First-principles data

LAK run on rock-salt YSe (space group Fm-3m) finished: cell volume = 198.2 Å³, number of formula units Z = 4, volume per atom = 24.77 Å³
r2SCAN run on Ba8Y4Cu12O27 (space group C2/m) finished: unit-cell volume (Z = 2) = 1390 Å³
r2SCAN run on Ag3AuS2 (space group R-3m) finished: cell volume (hexagonal axes, Z = 3) = 458.5 Å³
GFN1-xTB (tight binding) run on Sn6S (space group P-31c) finished: cell volume V = 279.6 Å³, number of atoms in the cell = 14
PBEsol run on Ti6AlSi (space group P-6m2) finished: unit cell volume (Z = 1) = 124.7 Å³
r2SCAN run on TlYCdS3 (space group Cmcm) finished: volume of the conventional unit cell = 625.4 Å³, number of formula units Z = 4, volume per atom = 26.06 Å³
r2SCAN run on Pd2InGa (space group P4/mmm) finished: unit cell volume = 63.97 Å³, number of formula units Z = 1, volume per atom = 15.99 Å³
PET-OMAD-S (machine-learned potential) run on BaAu2HfSe4 (space group I222) finished: unit cell volume (Z = 2) = 436.9 Å³, volume per atom = 27.31 Å³
PBEsol run on NdIr3B2 (space group P6/mmm) finished: cell volume V (Z = 1) = 79.77 Å³, volume per atom = 13.30 Å³
LDA run on NaLi2PBr6 (space group R-3) finished: cell volume V (hexagonal axes) = 717.7 Å³, number of atoms in the cell = 30
PBE+D3(BJ) run on In2SeS (space group R3m) finished: cell volume (hexagonal axes) = 329.9 Å³, number of formula units Z = 3
r2SCAN run on La5Cu4GaAl15 (space group I4mm) finished: conventional cell volume (50 atoms) = 989.0 Å³